DFT results

Mo₂Ni₆Ru₃W (space group #12) by DFT (r2SCAN) (remark: without LO-TO splitting) => highest-frequency Γ mode without LO–TO splitting 256 cm-1
Br₅HgTl (space group #15) by r2SCAN+rVV10 => nearest-neighbour bond length d(Tl–Br) 2.59 angstrom, nearest-neighbour bond length d(Hg–Br) 2.69 angstrom